First-principles data

crystal & symmetry & case & method & median phonon mean free path for heat conduction [nm] & median velocity of the phonons responsible for heat conduction [km s⁻¹] & median τ of heat-carrying phonons [ps] \\
\hline
orthorhombic perovskite sodium magnesium fluoride & - & 300 K & r²SCAN & 8.4 & 3.2 & 2.6 \\
rhombohedral magnesium zinc ruthenium oxide Mg$_{2}$ZnRuO$_{6}$ & R3 & 600 K & r²SCAN & 8.5 & 3.4 & 2.1 \\
monoclinic barium calcium silver sulfide Ba$_{2}$CaAg$_{2}$S$_{4}$ & C2/m & 300 K & r2SCAN+rVV10 & 22 & 2.1 & 10 \\
MnVO3 & P-1 & at 600 K & r2SCAN+U & 15 & 3.7 & 3.3 \\
tetragonal barium palladium phosphide Ba$_{4}$PdP$_{2}$ & I$\bar{4}$2d & 600 K & r2SCAN+rVV10 & 11 & 1.6 & 6.1 \\
rhombohedral copper iron rhodium sulfide CuFe$_{2}$Rh$_{3}$S$_{8}$ & R3m & 600 K & r²SCAN & 58 & 2.9 & 15 \\
tialite (aluminum titanate) & - & 600 K & r²SCAN & 30 & 4.5 & 6.2 \\
NdCrO3 & Pnma & at 300 K & r2SCAN+U & 100 & 3.4 & 26 \\
FeCr2SeS3 & Cm & at 300 K & r²SCAN & 25 & 3.0 & 7.1 \\
monazite-type bismuth phosphate & P2$_{1}$/c & 300 K & r²SCAN & 2.6 & 1.9 & 2.0 \\